Simulation summary

- Li10BaMg2 [Fmmm]: r2SCAN+rVV10 conventional cell volume (Z = 4) 1310 Å³
- AuCu3-type Al<sub>3</sub>Pu: SevenNet-l3i5 (machine-learned potential) (remark: not the ground state) conventional cell volume 73.27 Å³, number of atoms in the cell 4